Simulation summary

## C8H14ClGaN6S2 (P-1), hydrogen vacancy, 2i position, fractional coordinates 0.22, 0.23, 0.76
HSE06 results
transition level above valence band (0/-1): 1.93 eV
transition level below conduction band (0/-1): 0.34 eV

## IrPd2Zn4 (I4/mmm)
r2SCAN results
field gradient Vzz (Pd): -11.1 ×10²¹ V/m²
field gradient's asymmetry (Pd): 0.57
quadrupole coupling size (Pd): 177 MHz
highest NQR line (Pd): 50.3 MHz
field gradient Vzz (Zn): 8.34 ×10²¹ V/m²
field gradient's asymmetry (Zn): 0.85

## ZnTe (P6422), (11-20) biaxial strain, ε = -1.2%
SevenNet-0+D3(BJ) (machine-learned potential) results
lowest optical phonon at the zone centre (negative if imaginary): 27.60 cm⁻¹

## Ba2PtNiSb2 (P-6m2)
MACE-MPA-0 (machine-learned potential) results
bulk modulus: 50 GPa